Calculated properties

According to r2SCAN, YAM (YAM) has an energy spacing of the two uppermost valence bands of 0.00 eV.
According to r2SCAN, CsYN₄H₈ in C2/c, no. 15 has an energy spacing of the two uppermost valence bands of 0.00 eV.
At the r2SCAN+rVV10 level, C₅H₄O₂N₄ in P1̄, no. 2 shows an energy spacing of the two uppermost valence bands of 0.07 eV.
According to r2SCAN, diphosphorus pentoxide (P₂O₅) in P4₁2₁2, no. 92 has an energy spacing of the two uppermost valence bands of 0.01 eV.
At the r2SCAN+rVV10 level, Ag3InTiTe4 in P-43m shows an energy spacing of the two uppermost valence bands of 0.00 eV.
According to r2SCAN+rVV10, ordered Cs₀.₅Rb₀.₅Te₀.₅Se₀.₅ in P3m1, no. 156 has an energy spacing of the two uppermost valence bands of 0.00 eV.
At the r2SCAN+rVV10 level, lanthanum sesquichloride (La₂Cl₃) in C2/m, no. 12 shows an energy spacing of the two uppermost valence bands of 0.36 eV.
According to r2SCAN+rVV10, ordered ZrI₁.₅Cl₁.₅ in Amm2, no. 38 has an energy spacing of the two uppermost valence bands of 2.41 eV.
According to r2SCAN+rVV10, BiPb₂CsBr₈ in P2/m, no. 10 has an energy spacing of the two uppermost valence bands of 0.33 eV.
At the r2SCAN+rVV10 level, RbTl5Cl6 in C2/m shows an energy spacing of the two uppermost valence bands of 0.27 eV.
According to r2SCAN+rVV10, HfSnO3 in R-3 has an energy spacing of the two uppermost valence bands of 2.13 eV.
At the r2SCAN+rVV10 level, InZnAgTe₃ in Cm, no. 8 shows an energy spacing of the two uppermost valence bands of 0.27 eV.